Computed values

- CsKO (R3m): r2SCAN+rVV10 ΔHf -1.2 eV atom⁻¹
- Pt3In5Sn intermetallic (#15): DFT (r2SCAN) ΔHf -0.6 eV atom⁻¹
- Sc2C (P63/mmc): MS-B86bl ΔHf -0.5 eV atom⁻¹
- potassium thallium gallium selenide K2TlGaSe6 (#8): hybrid DFT (HSE06) ΔHf -0.5 eV atom⁻¹
- potassium thallium lead oxide K3Tl3PbO8 (#166): DFT (r2SCAN) ΔHf -1.2 eV atom⁻¹
- rubidium lithium aluminum hydride Rb2LiAl3H12 (#166): DFT (r2SCAN) ΔHf -0.3 eV atom⁻¹
- TlTbW2O8 (C2/c): DFT (r2SCAN) ΔHf -2.6 eV atom⁻¹
- Ti3VCo4 intermetallic (#123): DFT (r2SCAN) ΔHf -0.3 eV atom⁻¹
- europium ruthenium boride EuRuB4 (#55): DFT (r2SCAN) ΔHf -0.5 eV atom⁻¹
- α-BeH2 (#72): DFT (PBE) ΔHf -0.1 eV atom⁻¹; vs measured: BeH2 (phase not stated): formation enthalpy = -19.3 kJ/mol
- CdLa2VO6 (R-3): MS-PBEl (remark: doubtful: it includes the strain energy of another functional's geometry) ΔHf -2.6 eV atom⁻¹
- Hf2Zr2Ti (Cmcm): DFT (r2SCAN) ΔHf 0.0 eV atom⁻¹
- FeGa2Al6 intermetallic (#189): r2SCAN+rVV10 (remark: doubtful: it includes the strain energy of another functional's geometry) ΔHf -0.1 eV atom⁻¹
- manganese ruthenium silicide MnRuSi2 (#123): DFT (r2SCAN) ΔHf -0.4 eV atom⁻¹
- LiNbO3 (P4mm): RPA@r2SCAN ΔHf -2.6 eV atom⁻¹; vs measured: LiNbO3 (hexagonal, R3c): formation enthalpy = -1365.2 kJ/mol (298 K)
- MgGeSb2 (#122): DFT-LDA (remark: doubtful: it includes the strain energy of another functional's geometry) ΔHf 0.0 eV atom⁻¹
- Mn6FeCo5 intermetallic (#71): DFT (r2SCAN) ΔHf -0.1 eV atom⁻¹
- scandium chromium ruthenium carbide ScCrRu2C (#123): DFT (r2SCAN) ΔHf -0.3 eV atom⁻¹
- magnesium copper zinc phosphide Mg3Cu2Zn2P4 (#164): DFT (PBEsol) ΔHf -0.4 eV atom⁻¹
- zinc nickel arsenide Zn2Ni3As (#166): mBEEF (remark: doubtful: it includes the strain energy of another functional's geometry) ΔHf -0.2 eV atom⁻¹
- LaMg2Ga4 (Immm): DFT (r2SCAN) ΔHf -0.4 eV atom⁻¹
- rubidium sodium arsenide RbNa2As (#59): DFT (r2SCAN) ΔHf -0.5 eV atom⁻¹
- Zr4Zn2In5 intermetallic (#10): r2SCAN+SOC ΔHf -0.4 eV atom⁻¹
- Nb2TaMo intermetallic (#35): hybrid DFT (HSE06) (remark: doubtful: it includes the strain energy of another functional's geometry) ΔHf -0.1 eV atom⁻¹
- α-Sb2Te3: r2SCAN+rVV10 ΔHf -0.1 eV atom⁻¹; vs measured: formation enthalpy = -57 kJ/mol (trigonal)